Formula  Symmetry  Method  Maximum zone-center phonon frequency without the nonanalytic correction [cm⁻¹]  Lowest optical phonon frequency [cm⁻¹]  RMS phonon frequency [cm⁻¹]
RuSr2N2  No. 139  r²SCAN  844  105  312